crystal  space group  theory  result
MgCdZn2O4 (magnesium cadmium zinc oxide)  I-42m  vdW-DF3-opt2  cell volume V 207.8 Å³; number of formula units Z 2; volume per atom 12.99 Å³
LiMgF3 (lithium magnesium fluoride)  R-3  r2SCAN meta-GGA  conventional cell volume (hexagonal axes) 300.9 Å³; number of atoms in the cell 30; volume per atom 10.03 Å³
LaYNb2O8 (lanthanum yttrium niobium oxide)  P2  MACE-MPA-0 (machine-learned potential)  volume of the unit cell (Z = 1) 161.2 Å³
Sc3TiMnP5 (scandium titanium manganese phosphide)  P-6m2  r2SCAN+rVV10  unit cell volume (Z = 4) 686.0 Å³
ScNi2Ge (scandium nickel germanide)  Cmcm  r2SCAN meta-GGA  volume of the unit cell (Z = 4) 225.8 Å³; volume per atom 14.11 Å³
Rb2SeSO5  P1  r2SCAN+rVV10  volume of the conventional unit cell (Z = 1) 180.6 Å³
BiCoMgK3O6  C2  PET-OMat-S (machine-learned potential)  unit cell volume (24 atoms) 341.0 Å³
intermetallic Ru2Ir3  R-3m  r2SCAN meta-GGA  cell volume (hexagonal axes, Z = 3) 208.9 Å³
WCs2O3Te  Cmc2_1  r2SCAN+rVV10  volume of the conventional unit cell (Z = 4) 841.1 Å³; volume per atom 30.04 Å³
TaNb3As2P2  Cm  MACE-MPA-0 (machine-learned potential)  unit-cell volume (16 atoms) 263.4 Å³
VMoS3Se  Cm  rev-vdW-DF2  volume of the conventional unit cell (12 atoms) 213.9 Å³
(CH3NH3)2AgRuCl6  P-1  r2SCAN+rVV10  cell volume (24 atoms) 289.9 Å³
AlNb4C2P  P-6m2  r2SCAN meta-GGA  conventional cell volume (Z = 1) 113.3 Å³
C12H32N2S9  C2  r2SCAN+D3(BJ)  volume of the unit cell (110 atoms) 1266 Å³; volume per atom 11.51 Å³
intermetallic TiNb2Sn  P4_2/mmc  BEEF-vdW  unit cell volume (Z = 2) 148.9 Å³
Co4Mn2WMoP4  Pm  SevenNet-l3i5 (machine-learned potential)  volume of the unit cell 140.9 Å³; number of formula units Z 1